According to vdW-DF3-opt2, LiCa3OsO6 (space group R-3c) (remark: in its own antiferromagnetic order) has a net moment of 0.00 μB/formula unit.
At the r2SCAN level, K3Fe2F8 (space group I4/mmm) shows a net moment of 0.00 μB/formula unit.
At the r2SCAN+rVV10 level, CrPoI (space group C2/m) shows a net moment of 0.00 μB/formula unit.
According to r2SCAN+rVV10, LiSbClF5 (space group P1) has a net moment of 0.00 μB/formula unit.
At the r2SCAN level, Na3CuAg2As2 (space group C2/m) shows a net moment of 0.00 μB/formula unit.
At the PBE level, RuVO3 (space group R3c) (remark: not the ground state) shows a net moment of 0.00 μB/formula unit.
At the r2SCAN+U level, CsPuO2(CO3) (space group P63/mmc) shows a net moment of 0.00 μB/formula unit.
According to r2SCAN, Mg3WN4 (space group P2/c) has a net moment of 0.00 μB/formula unit.
At the r2SCANh level, potassium tellurate(IV) (space group P-3) shows a net moment of 0.00 μB/formula unit.
According to r2SCAN+U, Ba2InWO6 (space group I4/mmm) has a net moment of 0.00 μB/formula unit.
According to r2SCAN+rVV10, Cs2PbBrF6 (space group C2/m) has a net moment of 0.00 μB/formula unit.
At the OFR2 level, Heusler MnCo2Sn shows a net moment of 5.03 μB/formula unit.
At the PBEsol level, Co3AgCu3 (space group Cm) (remark: another spin order may be lower) shows a net moment of 4.8 μB/formula unit.
At the r2SCAN+rVV10 level, Cs2PoCl6 (space group P63mc) shows a net moment of 0.00 μB/formula unit.
At the r2SCAN+rVV10 level, Li3ScMo2Ir6 (space group P-3m1) shows a net moment of 0.00 μB/formula unit.
At the r2SCAN level, CoZnGe (space group P4/nmm) shows a net moment of 0.00 μB/formula unit.
According to r2SCAN+U, ZrVO3 (space group R3c) has a net moment of 0.00 μB/formula unit.
At the HSE06 level, W3VCrN5 (space group R3m) (remark: not the ground state) shows a net moment of 4.77 μB/formula unit.
According to r2SCAN, Ni4CoFeS8 (space group F-43m) has a net moment of 2.38 μB/formula unit.
According to LDA, K3GdF6 (space group P21/c) has a net moment of 7.0 μB/formula unit.
According to r2SCAN, MgPt2Ga (space group Fm-3m) has a net moment of 0.00 μB/formula unit.
At the r2SCAN level, Ti3Tc2Sn (space group P4/mmm) shows a net moment of 0.00 μB/formula unit.
At the r2SCAN level, Sc3PuS4 (space group R-3m) shows a net moment of 5.62 μB/formula unit.
According to r2SCAN, Ti2NbO6 (space group P42/mnm) has a net moment of 1.00 μB/formula unit.